Calculated properties

formula & method & remark & valence offset (film less substrate) [eV] & conduction offset (film less substrate) [eV] \\
\hline
MgI2(0001) on GeAsSe(001) & r2SCAN+rVV10 with HSE06 band edges & - & -0.765 & 1.10 \\
R-3c Al2O3(01-12) on Pnma GdAlO3(110) & r2SCAN+rVV10 with HSE06 band edges & 4f levels left out & 0.0801 & 1.44 \\
Pnma TlAgTe(100) on P3221 SiO2(10-10) & r2SCAN+rVV10 with HSE06 band edges & - & 4.15 & -2.84 \\
I-42d ZnGeAs2(100) on F-43m CuBr(100), fit 2 & r2SCAN+rVV10 & not checked against measurements & -0.43 & -0.70 \\
LuNbO4(010) on Sr3P4(010) & r2SCAN+rVV10 with HSE06 band edges & - & -4.28 & -0.58 \\
cubic CuI(110) on MgTe2O5(001) & r2SCAN+rVV10 with HSE06 band edges & - & -0.350 & -1.07 \\
CaMg2Sb2(0001) on Si(100) & r2SCAN+rVV10 with HSE06 band edges & - & 0.256 & 0.314 \\
I4mm BaSrTi2O6(100) [perovskite (110)] on R3c BiFeO3(11-20) & r2SCAN+rVV10 with HSE06 band edges & - & -0.34 & -0.41 \\
ZnSnSb2(100) on HgCdTe2(001) [zincblende (100)] & r2SCAN+rVV10 with dielectric-dependent hybrid r2SCAN band edges & not checked against measurements & 0.62 & 0.45 \\
Pbam Pb3O4(110) on P63/mmc MoSe2(0001) & r2SCAN+rVV10 with HSE06 band edges & - & -0.169 & 0.171 \\
CaSe(100) on CuInSe2(110) & r2SCAN+rVV10 with HSE06 band edges & - & -0.38 & 1.72 \\
RbHoO2(10-14) on Sr2SnS4(100) & r2SCAN+rVV10 with HSE06 band edges & 4f levels left out & 0.73 & 2.21 \\